Simulation summary

| compound | theory | remark | result |
|---|---|---|---|
| WSSe/MoTeS heterobilayer | r2SCAN+rVV10 with HSE06 band edges | this method failed a lab check: barrier for holes | valence band offset (MoTeS relative to WSSe) -0.951 eV |
| BiOCl/Mo0.5W0.5S2 heterobilayer | r2SCAN+rVV10 with HSE06 band edges | this method failed a lab check: barrier for holes | valence band offset (Mo0.5W0.5S2 relative to BiOCl) 2.12 eV |
| CH/HgI2 heterobilayer | r2SCAN+rVV10 with HSE06 band edges | this method failed a lab check: barrier for holes | valence band offset (HgI2 relative to CH) -1.09 eV |
| PtS2 on BiBrTe | r2SCAN+rVV10 with HSE06 band edges | this method failed a lab check: barrier for holes | valence band offset (BiBrTe relative to PtS2) 0.899 eV |
| GeH/HfSe2 heterobilayer | r2SCAN+rVV10 with HSE06 band edges | unreliable, as it has next to no gap; this method failed a lab check: barrier for holes | valence band offset (HfSe2 relative to GeH) -0.718 eV |
| WSeS on ZrSeS | r2SCAN+rVV10 with HSE06 band edges | this method failed a lab check: barrier for holes | valence band offset (ZrSeS relative to WSeS) -0.329 eV |
| MoSi2N4 on Mo0.25W0.75Te2 | r2SCAN+rVV10 with HSE06 band edges | this method failed a lab check: barrier for holes | valence band offset (Mo0.25W0.75Te2 relative to MoSi2N4) 1.216 eV |
| SnS on PtS2 | r2SCAN+rVV10 with HSE06 band edges | this method failed a lab check: barrier for holes | valence band offset (PtS2 relative to SnS) -1.418 eV |
| PbBi2Te4/PtO2 heterobilayer | r2SCAN+rVV10 with HSE06 band edges | this method failed a lab check: barrier for holes | valence band offset (PtO2 relative to PbBi2Te4) -2.36 eV |
| HfSe3/PbI2 heterobilayer | r2SCAN+rVV10 with HSE06 band edges | this method failed a lab check: barrier for holes | valence band offset (PbI2 relative to HfSe3) -1.107 eV |